{"formula": "ErFe3N4", "sg": "P4/mmm", "xc": "r2SCAN meta-GGA", "volume of the unit cell [Å³]": 93.76, "number of atoms in the cell": 8}